Computed values

Calculations on WRbOBr4 (C2/m) with r²SCAN+U+rVV10 yield a mean Bader basin volume (Rb) of 26.3 Å³, a mean Bader basin volume (W) of 12.2 Å³, a mean Bader basin volume (O) of 13.7 Å³ and a mean Bader basin volume (Br) of 35.0 Å³.
Calculations on VSe2 (P6_3/mmc) with r²SCAN+rVV10 yield a mean Bader basin volume (V) of 9.8 Å³ and a mean Bader basin volume (Se) of 25.9 Å³.
Calculations on NpInI6 (C2) with r²SCAN+rVV10 yield a mean Bader basin volume (In) of 17.8 Å³, a mean Bader basin volume (Np) of 23.2 Å³ and a mean Bader basin volume (I) of 49.1 Å³.
Calculations on V3WMo8 (Immm) with r²SCAN yield a mean Bader basin volume (V) of 10.8 Å³, a mean Bader basin volume (W) of 17.1 Å³ and a mean Bader basin volume (Mo) of 16.3 Å³.